First-principles data

Q: What does DFT (LDA) give for Zr2MnCu (Immm) (remark: doubtful: it includes the strain energy of another functional's geometry)?
A: The total energy minus that of the P4/mmm configuration in which 33% of pairs are unlike is 19.40 meV atom⁻¹.